First-principles data

r2SCAN+rVV10 predicts that Ba6 I3 P1 Sb2 in C2/m has a Ba 5p PDOS per atom integrated over occupied states of 6.0, a Ba 5p-band center vs. VBM (occupied states) of -13.17 eV, a Sb 5s PDOS per atom integrated over occupied states of 1.8, a Sb 5s-band center vs. VBM (occupied states) of -7.23 eV, a Sb 5p PDOS per atom integrated over occupied states of 5.0 and a Sb 5p-band center vs. VBM (occupied states) of -0.39 eV.